Simulation summary

Crystal & Space group & Method & Result \\
\hline
Rb$_2$Cu$_2$SeTe & P-6m2 & OFR2 & volume of the unit cell 166.1 Å³; number of formula units Z 1 \\
BeS (beryllium sulfide) & P6$_3$mc & DFT-r2SCAN & unit cell volume 115.5 Å³; number of atoms in the cell 8 \\
Ti2NbCN2 & P3m1 & DFT-PBEsol & unit cell volume (Z = 1) 59.46 Å³ \\
LiGaSe2 & P-3m1 & PET-OMAD-S+D3(BJ) (machine-learned potential) & cell volume 72.03 Å³; number of atoms in the cell 4 \\